Crystal	Symmetry	Method	Total magnetic moment per formula unit [μB]
Bi2 Se5 Sr2	P$\bar{3}$m1, No. 164	vdW-DF-cx	0.00
Cs1 Nb4 S4 Ta10 W12	P4/mmm, No. 123	r2SCAN	0.00